DFT results

Mg3CdSe2Te2 (Pmmm)
functional: MS2
unit cell volume: 189.9 Å³
number of atoms in the cell: 8

In4P3N (P-43m)
functional: SevenNet-l3i5 (machine-learned potential)
unit cell volume: 184.4 Å³
number of formula units Z: 1

monoclinic PdV2O6 (P2/m)
functional: r²SCAN
unit cell volume: 138.8 Å³
number of atoms in the cell: 9

trigonal TaSi7C8 (P3m1)
functional: GFN1-xTB (tight binding)
unit cell volume (Z = 1): 185.6 Å³

orthorhombic Pd6AuAl2 (Fmmm)
functional: HSE
unit cell volume: 537.6 Å³
number of formula units Z: 4
volume per atom: 14.93 Å³

monoclinic Rb2CaBe2Se4 (C2/m)
functional: r2SCAN+rVV10
unit cell volume: 456.1 Å³
number of formula units Z: 2
volume per atom: 25.34 Å³

tetragonal In2CrO6 (I-42m)
functional: MACE-MPA-0 (machine-learned potential)
unit cell volume: 231.3 Å³
number of formula units Z: 2

In2Ga5P7 (R3m)
functional: r²SCAN
unit cell volume (hexagonal axes): 914.9 Å³
number of formula units Z: 3